| Formula | Symmetry | Method | Result | experimental value |
|---|---|---|---|---|
| Mn5Co6Al | Cmmm | DFT (r2SCAN) | shear modulus 126 GPa; Young modulus 313 GPa; Poisson's ratio 0.24; calculated density 7.95 g/cm³; B 204 GPa; Ranganathan–Ostoja-Starzewski anisotropy index 0.52 | - |
| Sr3In2GeSi | Imm2 | DFT (r2SCAN) | shear modulus 29.2 GPa; Young modulus 70.9 GPa; Poisson's ratio 0.22; calculated density 4.63 g/cm³; B 40.9 GPa; Ranganathan–Ostoja-Starzewski anisotropy index 0.22 | - |
| NiPtO4 | Cmmm | r2SCAN+U | shear modulus 73.8 GPa; Young modulus 195 GPa; Poisson's ratio 0.32; calculated density 8.42 g/cm³; B 172 GPa; Ranganathan–Ostoja-Starzewski anisotropy index 4.0 | - |
| MgInGaTe4 | I-4 | DFT (r2SCAN) | shear modulus 15 GPa; Young modulus 39 GPa | - |
| Ca2InSbO6 | C2/m | DFT (r2SCAN) | shear modulus 69.4 GPa; Young modulus 182 GPa; Poisson's ratio 0.31; calculated density 5.42 g/cm³; B 158 GPa; Ranganathan–Ostoja-Starzewski anisotropy index 0.35 | - |
| GeSbSe | Pnna | r2SCAN+rVV10 | shear modulus 12.0 GPa; Young modulus 30.9 GPa; Poisson's ratio 0.29; calculated density 5.10 g/cm³; B 20.0 GPa; Ranganathan–Ostoja-Starzewski anisotropy index 3.0 | - |
| Ti10Sn6Si | P-31m | DFT (r2SCAN) | shear modulus 67.5 GPa; Young modulus 170 GPa; Poisson's ratio 0.26; calculated density 6.44 g/cm³; B 117 GPa; Ranganathan–Ostoja-Starzewski anisotropy index 0.52 | - |
| rubidium ditungstate | P21/c | DFT (r2SCAN) | shear modulus 33 GPa; Young modulus 82 GPa | - |
| TbAu3In2 | P63/mmc | DFT (r2SCAN) | shear modulus 29 GPa; Young modulus 80 GPa | - |
| Y3Ag4AlS8 | C2/m | r2SCAN+rVV10 | shear modulus 19.7 GPa; Young modulus 53.3 GPa; Poisson's ratio 0.35; calculated density 4.95 g/cm³; B 46.6 GPa; Ranganathan–Ostoja-Starzewski anisotropy index 4.9 | - |
| RbGa3 | I-4m2 | DFT (r2SCAN) | shear modulus 28.5 GPa; Young modulus 68.4 GPa; Poisson's ratio 0.20; calculated density 4.96 g/cm³; B 37.7 GPa; Ranganathan–Ostoja-Starzewski anisotropy index 0.70 | - |
| Cr2MnPd9 | P4/mmm | DFT (r2SCAN) | shear modulus 56.5 GPa; Young modulus 152 GPa; Poisson's ratio 0.35; calculated density 10.5 g/cm³; B 168 GPa; Ranganathan–Ostoja-Starzewski anisotropy index 1.4 | - |
| Nb2Cr3B4 | P21/c | DFT (r2SCAN) | shear modulus 216 GPa; Young modulus 521 GPa; Poisson's ratio 0.20; calculated density 7.14 g/cm³; B 294 GPa; Ranganathan–Ostoja-Starzewski anisotropy index 0.05 | - |
| Sr2PdIn8 | P4/mmm | DFT (r2SCAN) | shear modulus 27.0 GPa; Young modulus 67.8 GPa; Poisson's ratio 0.26; calculated density 6.95 g/cm³; B 46.2 GPa; Ranganathan–Ostoja-Starzewski anisotropy index 0.03 | - |
| La3AlO6 | Cmc21 | DFT (r2SCAN) | shear modulus 49.1 GPa; Young modulus 130 GPa; Poisson's ratio 0.33; calculated density 5.76 g/cm³; B 124 GPa; Ranganathan–Ostoja-Starzewski anisotropy index 0.25 | - |
| Co7Pd | Fm-3m | DFT (r2SCAN) | shear modulus 89.5 GPa; Young modulus 234 GPa; Poisson's ratio 0.31; calculated density 9.40 g/cm³; B 202 GPa; Ranganathan–Ostoja-Starzewski anisotropy index 1.8 | - |
| Y2Pd3ZnSi4 | P-4m2 | DFT (r2SCAN) | shear modulus 44.6 GPa; Young modulus 120 GPa; Poisson's ratio 0.35; calculated density 6.57 g/cm³; B 132 GPa; Ranganathan–Ostoja-Starzewski anisotropy index 0.52 | - |
| Sr2ZnAl7 | P-4m2 | DFT (r2SCAN) | shear modulus 36.5 GPa; Young modulus 90.5 GPa; Poisson's ratio 0.24; calculated density 3.27 g/cm³; B 57.7 GPa; Ranganathan–Ostoja-Starzewski anisotropy index 0.11 | - |
| Nd2ReC2 | Pnma | DFT (r2SCAN) | shear modulus 62.3 GPa; Young modulus 158 GPa; Poisson's ratio 0.27; calculated density 9.03 g/cm³; B 113 GPa; Ranganathan–Ostoja-Starzewski anisotropy index 0.30 | - |
| ScCuAuAl | F-43m | DFT (r2SCAN) | shear modulus 34.4 GPa; Young modulus 94.5 GPa; Poisson's ratio 0.37; calculated density 8.55 g/cm³; B 125 GPa; Ranganathan–Ostoja-Starzewski anisotropy index 1.1 | - |
| La3Au2Sb3 | P63/mmc | r2SCAN+rVV10 | shear modulus 37.7 GPa; Young modulus 95.9 GPa; Poisson's ratio 0.27; calculated density 8.52 g/cm³; B 68.3 GPa; Ranganathan–Ostoja-Starzewski anisotropy index 0.31 | - |
| ZrCoP | Pnma | r2SCAN+rVV10 | shear modulus 127 GPa; Young modulus 317 GPa | - |
| K2NiO3 | C2/c | DFT (r2SCAN) | shear modulus 25 GPa; Young modulus 65 GPa | - |
| Mg2Pt4Cu2B | I4/mmm | DFT (r2SCAN) | shear modulus 50.0 GPa; Young modulus 137 GPa; Poisson's ratio 0.37; calculated density 12.8 g/cm³; B 172 GPa; Ranganathan–Ostoja-Starzewski anisotropy index 1.4 | - |
| NdBrF2 | R-3m | r2SCAN+rVV10 | shear modulus 22 GPa; Young modulus 56 GPa | - |
| LaVN3 | P1 | DFT (r2SCAN) | shear modulus 69.3 GPa; Young modulus 177 GPa; Poisson's ratio 0.27; calculated density 5.98 g/cm³; B 116 GPa; Ranganathan–Ostoja-Starzewski anisotropy index 1.5 | - |
| aluminium diboride | I41/amd | DFT (r2SCAN) | shear modulus 116 GPa; Young modulus 294 GPa | AlB2 (P6/mmm): Young's modulus 500 GPa (single crystal, platelets, tensile, in platelet plane) |
| La2AgP2O | C2/m | DFT (r2SCAN) | shear modulus 36.0 GPa; Young modulus 94.5 GPa; Poisson's ratio 0.31; calculated density 6.05 g/cm³; B 80.4 GPa; Ranganathan–Ostoja-Starzewski anisotropy index 1.3 | - |
| CoTeS | Pca21 | DFT (r2SCAN) | shear modulus 53 GPa; Young modulus 131 GPa | - |
| strontium silicofluoride | R-3 | DFT (r2SCAN) | shear modulus 12.0 GPa; Young modulus 28.2 GPa; Poisson's ratio 0.18; calculated density 3.48 g/cm³; B 13.6 GPa; Ranganathan–Ostoja-Starzewski anisotropy index 32 | - |
| Ni2PdF8 | C2/m | r2SCAN+U | shear modulus 33.4 GPa; Young modulus 88.7 GPa; Poisson's ratio 0.33; calculated density 4.90 g/cm³; B 85.2 GPa; Ranganathan–Ostoja-Starzewski anisotropy index 1.4 | - |
| LuAg4 | I4/m | DFT (r2SCAN) | shear modulus 33.8 GPa; Young modulus 91.0 GPa; Poisson's ratio 0.35; calculated density 10.8 g/cm³; B 98.2 GPa; Ranganathan–Ostoja-Starzewski anisotropy index 1.9 | - |